First-principles data

With r2SCAN, we obtain for Y2ScCuAl3Ge2 [Amm2] a C44 of 47.5 GPa, a C55 of 81.2 GPa and a C66 of 85.3 GPa.
With r2SCAN+rVV10, we obtain for Ba2YAlSe5 (barium yttrium aluminum selenide) [P-1] a C45 of -1.6 GPa, a C46 of -1.4 GPa and a C56 of 0.2 GPa.
Calculations on Sc9C2Bi3 [P-3m1] with r2SCAN yield a C11 of 155 GPa, a C12 of 52.3 GPa, a C13 of 45.0 GPa, a C33 of 159 GPa, a C44 of 38.5 GPa and a C14 of -11.8 GPa.
Calculations on BiNiIn2S6 (bismuth nickel indium sulfide) [P21/m] with r2SCAN+rVV10 yield a C44 of 24.2 GPa, a C55 of 13.6 GPa, a C66 of 12.0 GPa, a C15 of 8.3 GPa, a C25 of -1.6 GPa and a C35 of -2.5 GPa.
With r2SCAN, we obtain for CoNb4C2S4 [P2/m] a C46 of -20.3 GPa.
Calculations on NaCl-type LuTe with r2SCAN+rVV10 yield a C11 of 193 GPa, a C12 of 16.4 GPa and a C44 of 6.1 GPa.
Calculations on Nb2Se2S [P21/m] with r2SCAN yield a C44 of 60.2 GPa, a C55 of 50.9 GPa, a C66 of 40.5 GPa, a C15 of 9.5 GPa, a C25 of 7.4 GPa and a C35 of 23.5 GPa.
With r2SCAN, we obtain for CaLaB12 (calcium lanthanum boride) [P4/mmm] a C11 of 471 GPa, a C12 of 18.0 GPa, a C13 of 17.1 GPa, a C33 of 467 GPa, a C44 of 69.5 GPa and a C66 of 73.6 GPa.
With r2SCAN+rVV10, we obtain for Sr2Ni2Si (strontium nickel silicide) [R-3m] (remark: elastically unstable) a C11 of 121 GPa, a C12 of 38.0 GPa, a C13 of 5.1 GPa, a C33 of 61.4 GPa, a C44 of -12.0 GPa and a C14 of 0.0 GPa.
With r2SCAN, we obtain for CaPt2Sb2 (calcium platinum antimonide) [P21/m] a C46 of -2.6 GPa.
Calculations on La2ZnIrO6 (lanthanum zinc iridium oxide) [P21/c] with r2SCAN yield a C44 of 72.2 GPa, a C55 of 45.0 GPa, a C66 of 57.2 GPa, a C15 of 6.9 GPa, a C25 of 1.9 GPa and a C35 of -9.0 GPa.
With r2SCAN, we obtain for RhAl4Ge (rhodium aluminum germanide) [I41/amd] a C11 of 150 GPa, a C12 of 83.5 GPa, a C13 of 74.7 GPa, a C33 of 180 GPa, a C44 of 63.5 GPa and a C66 of 71.4 GPa.